{"compound": "hexagonal SrCu3Si2", "space_group": "P63/mmc", "system": "(10-10) facet, 7.0 Å thick layer", "method": "DFT-r2SCAN", "E_vac − E_F [eV]": 4.10}